Bi2 La3 Sb1 Te2 [I4/mmm]
functional: r2SCAN meta-GGA
formation energy: -1.39 eV atom⁻¹

Mo2NiB2 [Immm]
functional: r2SCAN meta-GGA
formation energy: -0.50 eV atom⁻¹

Cs2ZnVF6 [Fm-3m]
functional: r²SCAN+U
formation energy: -2.90 eV atom⁻¹

CsAs4F13 [I-4]
functional: r2SCAN meta-GGA
formation energy: -2.40 eV atom⁻¹

As2 H36 Mg15 Os6 [Imm2]
functional: r2SCAN meta-GGA
formation energy: -0.43 eV atom⁻¹

infinite-layer BaFeO2
functional: r²SCAN+U
formation energy: -2.21 eV atom⁻¹

Al1 Rh2 Ti1 [I4/mmm]
functional: r2SCAN meta-GGA
formation energy: -1.08 eV atom⁻¹

LuTaOs2 [Pm-3m]
functional: r2SCAN meta-GGA
formation energy: -0.46 eV atom⁻¹